Computed values

1. Ir3In2S2 (space group R-3m, no. 166): DFT-r2SCAN Ir 5d contribution to N(EF) in states per eV per Ir atom 0.72, In 5s contribution to N(EF) in states per eV per In atom 0.17, In 5p contribution to N(EF) in states per eV per In atom 0.37, S 3p contribution to N(EF) in states per eV per S atom 0.18
2. 3R-Pr5Ni19: DFT-r2SCAN Pr 5d contribution to N(EF) in states per eV per Pr atom 0.37, Ni 3d contribution to N(EF) in states per eV per Ni atom 0.65
3. ordered Ba2.5Sr0.5As2 (space group Immm, no. 71): r2SCAN+rVV10 Ba 5d contribution to N(EF) in states per eV per Ba atom 0.005, Sr 4d contribution to N(EF) in states per eV per Sr atom 0.003, As 4s contribution to N(EF) in states per eV per As atom 0.001, As 4p contribution to N(EF) in states per eV per As atom 0.037
4. CaPdGa2Si (space group Cmcm, no. 63): DFT-r2SCAN Ca 3d contribution to N(EF) in states per eV per Ca atom 0.22, Pd 4d contribution to N(EF) in states per eV per Pd atom 0.20, Ga 4s contribution to N(EF) in states per eV per Ga atom 0.071, Ga 4p contribution to N(EF) in states per eV per Ga atom 0.25, Si 3p contribution to N(EF) in states per eV per Si atom 0.28
5. AcFePH (space group P4/nmm): DFT-r2SCAN Ac 6d contribution to N(EF) in states per eV per Ac atom 0.13, Ac 5f contribution to N(EF) in states per eV per Ac atom 0.017, Fe 3d contribution to N(EF) in states per eV per Fe atom 0.17, P 3p contribution to N(EF) in states per eV per P atom 0.064, H 1s contribution to N(EF) in states per eV per H atom 0.002
6. Mg2Ag2Bi (space group P4/mbm, no. 127): DFT-r2SCAN Ag 4d contribution to N(EF) in states per eV per Ag atom 0.038, Bi 6s contribution to N(EF) in states per eV per Bi atom 0.036, Bi 6p contribution to N(EF) in states per eV per Bi atom 0.58
7. Ba3Mg3Zn8 (space group Immm, no. 71): DFT-r2SCAN Ba 5d contribution to N(EF) in states per eV per Ba atom 0.91, Zn 3d contribution to N(EF) in states per eV per Zn atom 0.005
8. Ba3InRu2O9 (space group P-3m1, no. 164): DFT-r2SCAN Ba 5d contribution to N(EF) in states per eV per Ba atom 0.031, In 5s contribution to N(EF) in states per eV per In atom 0.002, In 5p contribution to N(EF) in states per eV per In atom 0.009, Ru 4d contribution to N(EF) in states per eV per Ru atom 0.96, O 2p contribution to N(EF) in states per eV per O atom 0.099
9. HfCuAg (space group P4/nmm, no. 129): DFT-r2SCAN Hf 5d contribution to N(EF) in states per eV per Hf atom 0.71, Cu 3d contribution to N(EF) in states per eV per Cu atom 0.064, Ag 4d contribution to N(EF) in states per eV per Ag atom 0.046
10. Ti4CoNi3 (space group Pmma, no. 51): DFT-r2SCAN Ti 3d contribution to N(EF) in states per eV per Ti atom 1.10, Co 3d contribution to N(EF) in states per eV per Co atom 0.28, Ni 3d contribution to N(EF) in states per eV per Ni atom 0.58
11. Ni2ZnIn (space group Fm-3m, no. 225): DFT-r2SCAN Ni 3d contribution to N(EF) in states per eV per Ni atom 0.65, Zn 3d contribution to N(EF) in states per eV per Zn atom 0.011, In 5s contribution to N(EF) in states per eV per In atom 0.056, In 5p contribution to N(EF) in states per eV per In atom 0.40
12. NiRh3B2 (space group C2/m): DFT-r2SCAN Ni 3d contribution to N(EF) in states per eV per Ni atom 0.69, Rh 4d contribution to N(EF) in states per eV per Rh atom 0.73, B 2p contribution to N(EF) in states per eV per B atom 0.15